## germanium monophosphide (space group R3̄m, no. 166), at 300 K
r²SCAN+rVV10 results
frequency below which phonons contribute 50% of κL: 69 cm⁻¹
frequency below which phonons contribute 90% of κL: 143 cm⁻¹

## CaO₈TeZr₂ (space group Cmmm, no. 65), at 300 K
r2SCAN results
frequency below which phonons contribute 50% of κL: 82 cm⁻¹
frequency below which phonons contribute 90% of κL: 221 cm⁻¹

## half-Heusler RhSbTh, at 300 K
r²SCAN+rVV10 results
frequency below which phonons contribute 50% of κL: 65 cm⁻¹
frequency below which phonons contribute 90% of κL: 117 cm⁻¹

## Rh2O3(II)-type diiron trioxide (space group Pbcn, no. 60), at 600 K
r²SCAN+U results
frequency below which phonons contribute 50% of κL: 88 cm⁻¹
frequency below which phonons contribute 90% of κL: 239 cm⁻¹

## Al2SiSe (space group I-42d), at 600 K
r2SCAN results
frequency below which phonons contribute 50% of κL: 63 cm⁻¹
frequency below which phonons contribute 90% of κL: 131 cm⁻¹

## zinc aluminum selenide (space group I4̄, no. 82), at 600 K
r2SCAN results
frequency below which phonons contribute 50% of κL: 43 cm⁻¹
frequency below which phonons contribute 90% of κL: 81 cm⁻¹

## Ag₃LiO₆Ru₂ (space group C2/m, no. 12), at 600 K
r2SCAN results
frequency below which phonons contribute 50% of κL: 57 cm⁻¹
frequency below which phonons contribute 90% of κL: 181 cm⁻¹